Within DFT-r2SCAN, tetragonal palladium gold antimonide PdAuSb (I4mm) is found to have a width of the hyperbolic frequency range of 0.00 eV and an interband ε2 averaged over 800–2500 nm of 27.

Oxygen-site nitrogen in monoclinic bismuth titanium oxide Bi2Ti2O7 (C2/m) (Wyckoff 4i, x = 0.39, y = 0, z = 0.77, growth conditions giving the defect its lowest formation energy) was studied in r²SCAN with HSE06 band edges (remark: further charges may be stable), where its E_form (EF at midgap) equals 2.52 eV.

orthorhombic V-W-Ir compound VWIr2 (Cmmm) was studied in DFT-r2SCAN, where its λ at the reflectance dip equals 690 nm and its reflectivity at the bottom of the spectral dip equals 55 %.

Within DFT-r2SCAN, tetragonal Ag-Sn compound Ag4Sn (I4/m) is found to have a stiffness coefficient c16 of -14.8 GPa.

tetragonal calcium palladium aluminum silicide Ca2Pd3AlSi4 (P-4m2) was studied in DFT-r2SCAN, where its ε″ (interband, 3 eV) equals 8.8 and its ε″ (interband, 5 eV) equals 7.0.

Within DFT-r2SCAN, tetragonal scandium indium sulfide Sc8InS4 (I4/m) is found to have an unscreened Drude plasma energy of 1.99 eV, a smallest principal value of unscreened ħω_p of 1.61 eV, a lowest volume plasmon energy Ep of 16.70 eV, a solar absorptance αs (opaque) of 49 %, a luminous transmittance of a 10 nm thick film of 36 % and a width of the hyperbolic frequency range of 0.00 eV.

orthorhombic Ni-Ru-Al compound NiRu3Al4 (Pmmm) was studied in DFT-r2SCAN, where its ε″ (interband, 3 eV) equals 9.9 and its ε″ (interband, 5 eV) equals 5.5.

monoclinic sodium neptunium molybdenum oxide Na2NpMoO6 (P21/c) was studied in r²SCAN+U, where its Mo–O nearest-neighbor distance equals 1.98 Å, its Np–O nearest-neighbor distance equals 2.02 Å and its Na–O nearest-neighbor distance equals 2.37 Å.

Within DFT-r2SCAN, FeCo3Al2 (P4/mmm) is found to have a bulk elastic modulus of 189 GPa.

Si was studied in HSE06 + spin-orbit coupling, where its intrinsic carrier concentration at 600 K equals 1.4e+15 per cm³ and its intrinsic carrier concentration at 900 K equals 1.1e+17 per cm³.

triclinic CaCo2(P2O7)2 (P1) was studied in r²SCAN+U, where its modulus of rigidity equals 47.6 GPa, its modulus of elasticity equals 120 GPa, its Poisson ratio equals 0.26, its density ρ equals 3.38 g/cm³, its incompressibility K equals 79.8 GPa and its universal anisotropy index (5G_V/GR + KV/KR − 6) equals 0.70.

Zr2InC MAX phase (P63/mmc) was studied in DFT-r2SCAN, where its average self-force constant of Zr equals 229 N/m, its average self-force constant of In equals 75 N/m and its average self-force constant of C equals 207 N/m.

Titanium-site aluminum in normal spinel Mg2TiO4 was studied in r²SCAN with HSE06 band edges (remark: further charges may be stable), where its 300 K emission peak width (FWHM) for capture of a CBM electron by the 0 charge state equals 0.74 eV.

Within Boltzmann equation in PET-MAD, on a structure that the potential relaxed and DFT didn't, rhombohedral Li6NbSe4I3 (R3) (temperature: 300) is found to have a coherence fraction κC/κL at 300 K (MLIP, BTE) of 7.74 %, a relative contribution of four-phonon processes to the scattering of heat-carrying modes at 300 K, from the Boltzmann transport equation with a machine-learned potential of 20.6 %, a Λ50 at 300 K (phonon BTE, MLIP) of 39.1 nm, a 300 K lattice thermal conductivity (LTC) along a from the Peierls–Boltzmann equation using a machine-learned potential of 1.75 W/(m K), a lattice thermal conductivity κb at 300 K from BTE calculations with an ML potential of 1.75 W/(m K) and a c-axis lattice thermal conductivity at 300 K from the Boltzmann transport equation with a machine-learned potential of 1.83 W/(m K).

monoclinic lead cadmium selenide Pb3CdSe4 (C2/m) (-2.25% biaxial strain in (010), no Poisson relaxation) was studied in HSE12, where its computed Eg (direct) equals 1.401 eV.

Within r²SCAN+rVV10 with HSE06 band edges, F-43m AlSb(110) on P21/m PbTi3O7(100) is found to have a VBO (AlSb relative to PbTi3O7) of 1.69 eV and a CBO (AlSb relative to PbTi3O7) of -0.0430 eV.

rhombohedral ordered Mg0.25Cd0.5Hg0.25Te(11-20) (R3m) (6.9 Å thick layer) was studied in HISS, where its conduction band minimum below the vacuum level equals 3.5 eV.

Within r²SCAN+rVV10, P6/mmm ThNi2(10-10) on I-42m Cu2CdSnTe4(001) is found to have a shortest interatomic distance across the interface of 2.42 Å and an interface dipole potential of -0.01 eV.

orthorhombic Ba-Ru-In compound BaRuIn4 (Pmma) was studied in DFT-r2SCAN, where its principal EFG component Vzz at the Ba site equals -6.49 ×10²¹ V/m², its electric field gradient asymmetry η at the barium nucleus equals 0.71, its Ba quadrupolar coupling magnitude equals 37.0 MHz, its highest zero-field quadrupole resonance frequency of the Ba nuclei equals 20.0 MHz, its principal EFG component Vzz at the Ru site equals 1.73 ×10²¹ V/m² and its electric field gradient asymmetry η at the ruthenium nucleus equals 0.67.

Sc2SbTe5 (Pm) was studied in PET-MAD, harmonic, on a structure that the potential relaxed and DFT didn't, where its wavenumber of the lowest-lying q = 0 optical phonon computed with an ML potential (negative for an unstable mode) equals 15 cm^-1, its maximum phonon frequency at Γ from a machine-learned interatomic potential (no NAC) equals 259 cm^-1, its lowest phonon frequency at cell-doubling wavevectors from a machine-learning potential (negative if imaginary) equals 6 cm^-1, its MLIP minimum phonon frequency ω_min (negative if imaginary, otherwise 0) equals 0 cm^-1, its phonon ω_max (MLIP) equals 265 cm^-1 and its average phonon frequency from a machine-learning interatomic potential equals 112 cm^-1.

Within DFT-r2SCAN, rhombohedral NaOCN (R3m) (remark: signs depend on the cell's orientation) is found to have a clamped-ion electro-optic coefficient r33 of -1.04 pm/V, a clamped-ion electro-optic coefficient r51 of -0.19 pm/V, a clamped-ion electro-optic coefficient r22 of 0.07 pm/V and a clamped-ion electro-optic coefficient r13 of -0.27 pm/V.

N-type conduction in orthorhombic cesium tin fluoride CsSnF3 (Pnma) was studied in HSE06 + spin-orbit coupling, where its thermopower S with 1e+18 carriers/cm³ at 300 K equals -603 uV/K, its thermopower S with 1e+19 carriers/cm³ at 300 K equals -406 uV/K, its thermopower S with 1e+20 carriers/cm³ at 300 K equals -214 uV/K and its thermopower S with 1e+21 carriers/cm³ at 300 K equals -73 uV/K.

Within r²SCAN with HSE06 band edges, a boron vacancy defect in monoclinic Ca5(BO3)3F (Cm) (at (0.35, 0, 0.68), Wyckoff 2a) is found to have a photoluminescence linewidth at 300 K for recombination of a valence-band hole with the defect in charge state -2 of 0.96 eV.

F on O's site in KNaNdTaO5 (P4/nmm) (site 8j at 0.02 0.02 0.67) was studied in r²SCAN with HSE06 band edges (remark: further charges may be stable), where its zero-phonon line for hole capture in charge state 0 equals 4.38 eV, its structural relaxation energy after a defect of charge 0 captures a hole equals 1.36 eV, its mean energy of the phonons coupled to hole capture by a centre of charge 0 equals 71 meV, its lower bound on the HR factor for hole capture at charge 0 equals 19.3, its classical barrier ΔEb for non-radiative hole capture in the 0 charge state equals 1.68 eV and its emission peak energy for radiative hole capture in charge state 0 equals 3.02 eV.

Within DFT-r2SCAN, tetragonal LaMnSbO (P4/nmm) is found to have a principal EFG component Vzz at the O site of 0.101 ×10²¹ V/m², an electric field gradient asymmetry η at the oxygen nucleus of 0.00, an O quadrupolar coupling magnitude of 0.062 MHz and a highest zero-field quadrupole resonance frequency of the O nuclei of 0.019 MHz.

The (110) surface of NiP (Cmc21) (ending in Ni over P) was studied in DFT-r2SCAN, where its perpendicular relaxation of the outermost nickel atoms away from the slab's central plane equals -0.68 Å.

orthorhombic magnesium chromium arsenide Mg5CrAs4 (I212121) was studied in r²SCAN+rVV10, where its largest atom-resolved magnetic moment equals 3.51 μB, its net magnetization equals 0.20 T, its absolute value of the spin polarization at EF equals 100 % and its energy change from FM to the most stable non-FM ordering equals 52 meV per magnetic atom.

Tl2Ho2USe6 (C2/m) was studied in r²SCAN+rVV10 (remark: 4f levels left out), where its ΔE_hull equals 19 meV per atom, its density ρ equals 7.14 g/cm³, its total magnetic moment without the 4f contribution equals 0.00 μB per formula unit and its energy of formation including the spin-orbit interaction equals -1.531 eV atom⁻¹.

Ca3In3Al (C2/m) was studied in DFT-r2SCAN, where its DOS at the Fermi level equals 0.52 per eV per atom.

Ag5Hg4P8Cl5 (C2/m) was studied in DFT-r2SCAN, where its modulus of rigidity equals 21 GPa and its modulus of elasticity equals 57 GPa.

Within r²SCAN+rVV10, triclinic Hg(PF6)I (P1) is found to have a fluorine 2p occupation number per atom of 5.6 and a F 2p-band center vs. VBM (occupied states) of -4.28 eV.

Within r²SCAN + spin-orbit coupling, orthorhombic cesium potassium platinum selenide CsKPtSe2 (Imm2) is found to have a SOC-induced valence-band spin splitting of 6 meV, a VB spin-splitting coefficient α of 0.14 eV Å and a conduction-band spin splitting of 16 meV.